Computed values

Formula & Space group & Case & Functional & Remark & Result & experiment \\
\hline
ScNi2 & Fd-3m & at 2.5 GPa & PBEsol & - & electronic density of states near the Fermi level (within about 0.2 eV) 0.697 states/eV per atom & - \\
LaRu$_{2}$P$_{2}$ & I4/mmm & - & r2SCAN & - & density of states at the Fermi level 0.54 per eV per atom & - \\
monoclinic Lu2O3 & C2/m & at 300 K & r2SCAN & - & a-axis phonon thermal conductivity κ$_{ph}$ 4.4 W/m-K; lattice contribution to the b-axis thermal conductivity 6.1 W/m-K; c-axis phonon thermal conductivity k$_{ph}$ 4.3 W/m-K & Lu2O3 (bixbyite, Ia-3): thermal conductivity 12.6 W/(m K); Lu2O3 (cubic, Ia-3): thermal conductivity 12.5 W/(m K) \\
KTl2InF4 & Pm & - & LDA & - & volume per atom 19 Å^3/atom & - \\
BaAu$_{6}$Ge$_{2}$ & P4/mmm & - & r2SCAN & - & interband ε$_{2}$ at 0.5 eV 41; interband ε$_{2}$ at 0.75 eV 42; interband ε$_{2}$ at 1 eV 33; interband ε$_{2}$ at 1.25 eV 32; interband ε$_{2}$ at 1.5 eV 26; interband ε$_{2}$ at 2 eV 21 & - \\
Mg2VO3 & P-3m1 & - & r2SCAN+DMFT at 600 K & - & minimum of the magnetic-ion character at the VBM and at the CBM (DMFT, 0 if gapless or if the gap is set by a wide band) 92 % & - \\
TiRh$_{2}$Au & P4/mmm & - & r2SCAN & - & logarithmic volume derivative of the magnetic moment 8.57; bulk modulus 223 GPa & - \\
Pt$_{3}$Sn/InP (001) & - & - & r2SCAN with HSE06 band edges & this method failed its lab check & n-type Schottky barrier height 0.44 eV; p-type Schottky barrier height 0.90 eV & - \\